First-principles data

Calculations on YZr₂Cu₆ in P6/mmm with r2SCAN yield a field gradient Vzz (Y) of 8.92 ×10²¹ V/m², a field gradient's asymmetry (Y) of 0.00, a field gradient Vzz (Zr) of 0.70 ×10²¹ V/m², a field gradient's asymmetry (Zr) of 0.00, a quadrupole coupling size (Zr) of 2.97 MHz and a highest NQR line (Zr) of 0.892 MHz. Calculations on MgPd₂Zn in P4/mmm with r2SCAN yield a field gradient Vzz (Mg) of -0.68 ×10²¹ V/m², a field gradient's asymmetry (Mg) of 0.00, a quadrupole coupling size (Mg) of 3.25 MHz, a highest NQR line (Mg) of 0.975 MHz, a field gradient Vzz (Pd) of 5.11 ×10²¹ V/m² and a field gradient's asymmetry (Pd) of 0.80. With r2SCAN, we obtain for YbCrPoO₆ in P-31c a field gradient Vzz (O) of 9.94 ×10²¹ V/m², a field gradient's asymmetry (O) of 0.81, a quadrupole coupling size (O) of 6.16 MHz and a highest NQR line (O) of 1.68 MHz. Calculations on Ta3MoCr8 in P3m1 with r2SCAN yield a field gradient Vzz (Mo) of 0.17 ×10²¹ V/m², a field gradient's asymmetry (Mo) of 0.00, a quadrupole coupling size (Mo) of 0.093 MHz and a highest NQR line (Mo) of 0.028 MHz. With r²SCAN+U, we obtain for CeFe₂GeO₆ in C2/m a field gradient Vzz (Fe) of 13.7 ×10²¹ V/m², a field gradient's asymmetry (Fe) of 0.23, a field gradient Vzz (Ge) of 5.84 ×10²¹ V/m², a field gradient's asymmetry (Ge) of 0.03, a quadrupole coupling size (Ge) of 27.7 MHz and a highest NQR line (Ge) of 4.61 MHz. With r2SCAN, we obtain for Sc₄RhZn₂Ga in R-3m a field gradient Vzz (Ga) of -1.67 ×10²¹ V/m², a field gradient's asymmetry (Ga) of 0.00, a quadrupole coupling size (Ga) of 6.92 MHz and a highest NQR line (Ga) of 3.46 MHz. With r²SCAN+rVV10, we obtain for UO₂(O₂)·4H₂O in C2/c a field gradient Vzz (U) of 96.0 ×10²¹ V/m² and a field gradient's asymmetry (U) of 0.04. With r2SCAN, we obtain for SrLaAu2 in P4/mmm a field gradient Vzz (Sr) of 1.06 ×10²¹ V/m², a field gradient's asymmetry (Sr) of 0.00, a quadrupole coupling size (Sr) of 7.78 MHz and a highest NQR line (Sr) of 1.30 MHz.